DFT results

Nb3Sn [Pm-3m, #221]
functional: DFT-PBEsol
volume of the unit cell: 72.50 Å³
number of atoms in the cell: 4

Na2RbAsF6 [Fm-3m]
functional: DFT (LDA)
volume of the unit cell: 729.8 Å³
number of atoms in the cell: 40
volume per atom: 18.24 Å³

lime (CaO)
functional: vdW-DF3-opt2
volume of the unit cell (8 atoms): 109.3 Å³
volume per atom: 13.66 Å³

NaSrTiBiO6 [F-43m, #216]
functional: MACE-MPA-0 (machine-learned potential)
volume of the unit cell (Z = 4): 537.9 Å³

CuPd16Se31 [P1, #1]
functional: DFT-r2SCAN
volume of the unit cell (48 atoms): 989.3 Å³

Sr2HfSbO6 [P21/c, #14]
functional: MACE-MPA-0 (machine-learned potential)
volume of the unit cell (Z = 2): 284.6 Å³
volume per atom: 14.23 Å³

MgCdSn2Si4O12 [C2]
functional: DFT-PBEsol
volume of the unit cell: 491.2 Å³
number of formula units Z: 2

ZnHg3S4 [I-42m, #121]
functional: DFT-HSE06
volume of the unit cell: 388.6 Å³
number of formula units Z: 2

Cs6OTeS [P3m1, #156]
functional: r2SCAN+D4
volume of the unit cell: 355.9 Å³
number of atoms in the cell: 9

MgZnW2O8 [P2]
functional: PET-OMat-S (machine-learned potential)
volume of the unit cell: 138.1 Å³
number of formula units Z: 1

HfSnSe4 [Cmmm, #65]
functional: PET-OMAD-S (machine-learned potential)
volume of the unit cell (12 atoms): 314.5 Å³
volume per atom: 26.21 Å³

RbOs2P2 [I4/mmm, #139]
functional: r2SCAN+rVV10
volume of the unit cell: 209.1 Å³
number of atoms in the cell: 10
volume per atom: 20.91 Å³